Simulation summary

V12GaGe3 (space group Pmmm)
functional: r2SCAN
total spin moment: 3.39 μB/formula unit